Calculated properties

- L12 CrPt$_3$ [No. 221], (111) surface plane, 4.5 Å thick film: DFT-HSE06 (remark: doubtful) magnetic moment per atom 0.86 μ_B/atom
- yttrium(III) selenide (Y$_2$Se$_3$) [No. 71]: r²SCAN+rVV10 magnetic moment per atom 0.00 μ_B/atom
- CoNi$_2$Pt$_3$Al$_6$ [No. 6], lattice fixed to that of CoNi$_2$Cu$_3$Al$_6$: DFT-PBEsol magnetic moment per atom 0.04 μ_B/atom
- FePd$_7$ [No. 139]: DFT-r2SCAN magnetic moment per atom 0.72 μ_B/atom
- Co2PdNi3 [C2/m], (100) surface, 8.2 Å film: DFT-r2SCAN magnetic moment per atom 1.09 μ_B/atom
- Ag$_2$IrWO$_6$ [No. 2]: DFT-r2SCAN (remark: the magnetic order is undecided) magnetic moment per atom 0.02 μ_B/atom
- Sr4CoRe2O12 [R-3m]: r²SCAN+U magnetic moment per atom 0.00 μ_B/atom
- Co$_7$Rh [No. 187]: DFT-r2SCAN magnetic moment per atom 1.67 μ_B/atom